At the DFT-r2SCAN level, LiB (lithium monoboride) (space group No. 194) shows an interband ε2 (0.5 eV) of 27, an interband ε2 (0.75 eV) of 26, an interband ε2 (1 eV) of 20, an interband ε2 (1.25 eV) of 17, an interband ε2 (1.5 eV) of 15 and an interband ε2 (2 eV) of 6.1.
According to DFT-HSE06, Pu2O3 (diplutonium trioxide) (space group No. 164) ([11-20] axis strained by +3.6%, remaining dimensions unchanged) (remark: doubtful) has a computed band gap of 1.82 eV.
According to DFT-r2SCAN, SrIrIn6 (space group No. 51) has a permittivity at 633 nm (ε1) of -8.5 and a permittivity at 633 nm (ε2) of 27.
According to DFT-PBEsol, CrS (space group P63/mmc) (+1.2% biaxial strain in the (0001) plane) has a density of states within about 0.2 eV of the Fermi level of 0.733 states/eV per atom, a mean Fermi velocity of 2.926 10⁵ m/s, a largest spin moment on one atom of 2.378 μB, a magnetocrystalline anisotropy (positive for an easy axis) of -0.029 meV/atom, a magnetocrystalline anisotropy per volume (positive for an easy axis) of -0.347 MJ/m³ and an orbital moment of the most magnetic element of -0.017 μB. Experimentally, unstrained CrS (C2/c) has an ordered moment of 3.4 μB (for Cr, 77 K).
According to DFT-HSE06, CoFe3Cr2(PO4)6 (space group No. 146) has a computed band gap of 3.00 eV.
According to MACE-MPA-0 (machine-learned potential), HfIn2Pt2 (space group No. 12) has a highest zone-centre vibration of the computed cell of 164.0 cm⁻¹ and an energy of mixing from Hf3Pt2 and In3Pt2 in the P-3m1 structure of -103.4 meV/atom.
At the MGGAC level, Nb2Co7 (space group No. 12) shows a net moment of 1.09 μB per atom.
At the DFT-r2SCAN level, Ti8Ru3Pd (space group No. 123) shows a shear modulus of 82.8 GPa, a Young's modulus of 213 GPa, a Poisson ratio of 0.29, a density of 7.15 g/cm³, a hydrostatic bulk modulus of 168 GPa and a universal anisotropy index of 0.14.
At the DFT-r2SCAN level, La3Pt2B2N3 (space group I4/mmm) shows a reflectance (450 nm) of 28 %, a reflectance (550 nm) of 26 %, a reflectance (633 nm) of 26 % and a reflectance (650 nm) of 26 %.
At the HSE12 level, InAl2GaP3As (space group No. 6) (remark: doubtful) shows a mean electron mass of 0.32 electron masses.
At the SevenNet-l3i5 (machine-learned potential) level, La4Pt2Pd2As3P (space group No. 5) shows a highest zone-centre vibration of the computed cell of 263.8 cm⁻¹ and an energy relative to the Imm2 order of -5.768 meV/atom.
According to r²SCAN+rVV10, C8H20ClCrNO3 (space group No. 5) has a field gradient Vzz (Cr) of 7.02 ×10²¹ V/m², a field gradient's asymmetry (Cr) of 0.05, a quadrupole coupling size (Cr) of 25.5 MHz, a highest NQR line (Cr) of 12.7 MHz, a field gradient Vzz (Cl) of 15.0 ×10²¹ V/m² and a field gradient's asymmetry (Cl) of 0.03.
According to HSE06 + SOC, the junction between Si1−xGex (x = 0.84375) and Si1−xGex (x = 0.5625) on Ge(001) has an electron barrier from the first layer into the second of -0.303 eV, a hole barrier from the first layer into the second of 0.159 eV, a computed first layer's gap of 0.844 eV and a computed second layer's gap of 0.699 eV.
According to DFT-HSE06, CaO2 (calcium dioxide) (space group No. 63) has a computed smallest direct gap of 4.956 eV.
At the DFT-r2SCAN level, Pt2AuGe4 (space group No. 12) shows a permittivity at 633 nm (ε1) of -8.4 and a permittivity at 633 nm (ε2) of 22.
At the DFT-r2SCAN level, Y3Co2Al5 (space group No. 127) shows a computed band gap of 0.00 eV.